Computed values

DFT (r2SCAN) run on BiZn6Y6Cs6Se17 [Amm2] finished: lattice constant a = 10.97 Å, lattice constant b = 12.54 Å, lattice constant c = 16.36 Å
hybrid DFT (HSE06) run on FeSeO [P2_1/c], biaxial ε∥ = -2.4%, (100) plane finished: lattice constant a = 5.378 Å, lattice constant b = 5.111 Å, lattice constant c = 5.222 Å, density = 7.163 g/cm³, mean distance to the nearest neighbour = 1.904 Å, shortest distance from Se to its first shell of neighbours = 1.839 Å